Simulation summary

Calculations on ScNiZn5 in No. 123 with r²SCAN yield an interband ε2 (0.5 eV) of 58, an interband ε2 (0.75 eV) of 55, an interband ε2 (1 eV) of 43, an interband ε2 (1.25 eV) of 29, an interband ε2 (1.5 eV) of 19 and an interband ε2 (2 eV) of 16.
Calculations on Ni2Rh in No. 63 with r2SCAN+rVV10 yield a work of adhesion to MgO(001) by r2SCAN+rVV10 of 1.57 J/m², an energy of the interface with MgO(001) by r2SCAN+rVV10 of 2.60 J/m² and a wetting ratio with MgO(001) by r2SCAN+rVV10 of 0.27.
Calculations on K4LiMg2GaAs4 in I-42m with r2SCAN+rVV10 yield a shear modulus of 19 GPa and a Young's modulus of 48 GPa.
Calculations on Zr2Ir3Al in P63/mmc with r²SCAN yield a bulk modulus of 220 GPa.
With r²SCAN, we obtain for La2RuRh3 in No. 194 an electrons per atom (filled shells, La 5d) of 2.2, a band centre from the Fermi level (filled shells, La 5d) of -2.51 eV, an electrons per atom (filled shells, La 4f) of 0.2, a band centre from the Fermi level (filled shells, La 4f) of -1.70 eV, an electrons per atom (filled shells, Ru 4d) of 7.2 and a band centre from the Fermi level (filled shells, Ru 4d) of -2.09 eV.
Calculations on Ni4CuSn in No. 12 with r²SCAN yield a formation energy of -0.01 eV per atom.
With r2SCAN+U, we obtain for Gd3MoO7 in No. 62 a field gradient Vzz (Mo) of 7.25 ×10²¹ V/m², a field gradient's asymmetry (Mo) of 0.59, a quadrupole coupling size (Mo) of 3.86 MHz and a highest NQR line (Mo) of 1.09 MHz.
With HSE06, we obtain for Hf5W in No. 123 a lowest optical phonon at the zone centre (negative if imaginary) of 61.73 cm⁻¹.
With r2SCAN+rVV10, we obtain for BiScO3(010) deposited on InGaAs2(112) [zincblende (110)] a shortest distance across of 1.83 Å.
Calculations on W2C(010) deposited on LiNbO2(0001) with r2SCAN+rVV10 yield a shortest distance across of 2.08 Å and an interface dipole of 2.75 eV.
With r2SCAN with HSE06 band edges, we obtain for Bi-site Zr in high-temperature monoclinic bismuth phosphate a zero phonon line (hole capture at charge 0) of 3.49 eV, a relaxation energy (hole capture at charge 0) of 1.63 eV, a mean phonon energy (hole capture at charge 0) of 39 meV, a classical barrier to nonradiative capture (hole capture at charge 0) of 0.53 eV, an emission peak if radiative (hole capture at charge 0) of 1.85 eV and an emission width at 300 K (hole capture at charge 0) of 0.74 eV.
With r2SCAN+rVV10 with HSE06 band edges, we obtain for Cu2O(110) covered by Cu2HgSiTe4(110) a valence offset (film less substrate) of 0.657 eV and a conduction offset (film less substrate) of -0.601 eV.
Calculations on TaCo2Al in No. 225 with optB88-vdW yield a lowest optical phonon at the zone centre (negative if imaginary) of 175.4 cm⁻¹.
Calculations on La3Zr7Ir4 in No. 12 with r²SCAN yield a mean Bader basin volume (La) of 23.4 Å³, a mean Bader basin volume (Zr) of 18.2 Å³ and a mean Bader basin volume (Ir) of 32.6 Å³.
With r²SCAN, we obtain for CaHf(PO4)2 in C2/m a r2SCAN gap without the coupling of 4.97 eV.
With r²SCAN, we obtain for a-Ge22As29Sb10Te39 (at.%) (remark: a learned potential made the glass) a static dielectric constant of 25.3.